We ran WC on HgS$_{2}$Se$_{2}$Zn$_{3}$ in Amm2 and found that its cell volume is 366.0 Å³, its number of formula units Z is 2 and its volume per atom is 22.88 Å³.
We ran MACE-MPA-0 (machine-learned potential) on MoZn$_{3}$ in P6$_{3}$/mmc and found that its unit cell volume is 230.3 Å³, its number of atoms in the cell is 16 and its volume per atom is 14.39 Å³.
We ran DFT-r2SCAN on Li$_{3}$Np$_{2}$PdS$_{6}$ in C2/m and found that its unit cell volume is 473.8 Å³ and its number of formula units Z is 2.
When O$_{9}$Sr$_{3}$Ti$_{2}$Zr in Cmmm is calculated with DFT-r2SCAN, the unit cell volume (Z = 2) is 382.9 Å³.
When BeHg$_{3}$S$_{3}$Te in R3m is calculated with optB88-vdW, the conventional cell volume (hexagonal axes, 24 atoms) is 609.6 Å³.
We ran DFT-HSE06 on Al$_{5}$As$_{4}$Ga$_{2}$Sb$_{3}$ in R3m and found that its conventional cell volume (hexagonal axes) is 1073 Å³, its number of atoms in the cell is 42 and its volume per atom is 25.55 Å³.
We ran DFT-r2SCAN on CoGa$_{2}$Ni in P4/mmm and found that its conventional cell volume (Z = 1) is 47.52 Å³.
When CrAu3 in Pm-3m is calculated with DFT (LDA), the unit cell volume is 64.67 Å³, the number of formula units Z is 1 and the volume per atom is 16.17 Å³.
When Al$_{3}$Nb$_{2}$Pt in R$\bar{3}$m is calculated with DFT-r2SCAN, the conventional cell volume (hexagonal axes) is 281.8 Å³ and the number of atoms in the cell is 18.
When C$_{4}$H$_{3}$KN$_{2}$O$_{2}$S in P2/c is calculated with r²SCAN+rVV10, the volume of the conventional unit cell (Z = 4) is 604.8 Å³.
We ran RPBE on cubic BiNa$_{3}$ and found that its unit cell volume is 479.3 Å³, its number of formula units Z is 4 and its volume per atom is 29.96 Å³.
We ran PET-MAD-S 1.6 (machine-learned potential) on AgF$_{3}$Rb$_{2}$ in Immm and found that its unit cell volume (Z = 2) is 233.1 Å³.
We ran DFT-r2SCAN on HgCdTe2 in P3m1 and found that its volume of the conventional unit cell (4 atoms) is 141.4 Å³ and its volume per atom is 35.34 Å³.
We ran optB86b-vdW on AlCoNbNi in F$\bar{4}$3m and found that its unit cell volume is 209.0 Å³ and its number of formula units Z is 4.
When SrCaTi2N4 in P4mm is calculated with DFT-r2SCAN, the volume of the unit cell is 112.3 Å³ and the number of formula units Z is 1.
When Ag$_{3}$KLiNaP$_{2}$ in R3m is calculated with DFT-PBEsol, the conventional cell volume (hexagonal axes, 24 atoms) is 518.4 Å³.